Computed values

## AgCo4Ti3 [P3m1]
PBEsol+DMFT results
electronic heat capacity coefficient γ: 79.776 mJ/(mol K²)

## Sc2Ru3Co [R-3m]
PBEsol+DMFT results
electronic heat capacity coefficient γ: 16.200 mJ/(mol K²)

## CoIr9Ru2 [P4/mmm], biaxially strained by -1.2% in the (001) plane
PBEsol+DMFT results
electronic heat capacity coefficient γ: 26.92 mJ/(mol K²)

## PtV [P4/mmm]
PBEsol+DMFT results
electronic heat capacity coefficient γ: 4.646 mJ/(mol K²)

## CoPd2Zn [P4mm]
PBEsol+DMFT results
electronic heat capacity coefficient γ: 77.04 mJ/(mol K²)

## NbSnSe2 [P-6m2]
PBEsol+DMFT results
electronic heat capacity coefficient γ: 4.348 mJ/(mol K²)

## PdTa [P4/nmm]
PBEsol+DMFT results
electronic heat capacity coefficient γ: 2.314 mJ/(mol K²)

## CoNi2Ru [Imm2], uniaxial strain ∥ [001]: +0.75%
PBEsol+DMFT results
electronic heat capacity coefficient γ: 32.260 mJ/(mol K²)

## Ru2Si3 [I4/mmm]
PBEsol+DMFT results
electronic heat capacity coefficient γ: 19.425 mJ/(mol K²)

## SrRuO3 [I4/mcm], -2% uniaxial strain along [001]
PBEsol+DMFT results
electronic heat capacity coefficient γ: 34.070 mJ/(mol K²)
experiment: unstrained SrRuO3 (Pnma): Sommerfeld coefficient = 33 mJ/(mol K²)

## Al2Pt3RhY2 [P3m1]
PBEsol+DMFT results
electronic heat capacity coefficient γ: 8.872 mJ/(mol K²)

## LiVIrAl [F-43m], on the lattice of LiTaIrAl
PBEsol+DMFT results
electronic heat capacity coefficient γ: 0.520 mJ/(mol K²)

## Co3FeSc2 (10-10) [P63/mmc], 8.4 Å thick
PBEsol+DMFT results
electronic heat capacity coefficient γ: 52.812 mJ/(mol K²)

## Al3NbPtW [R3m]
PBEsol+DMFT results
electronic heat capacity coefficient γ: 1.440 mJ/(mol K²)

## cubic BaNbO3
PBEsol+DMFT results
electronic heat capacity coefficient γ: 4.415 mJ/(mol K²)

## BMg2Pd2Pt4, slab cut parallel to the (101) plane, film thickness ~9 Å, {111}-oriented with respect to the parent cubic axes, Ag in place of the outermost Mg
PBEsol+DMFT results
electronic heat capacity coefficient γ: 9.909 mJ/(mol K²)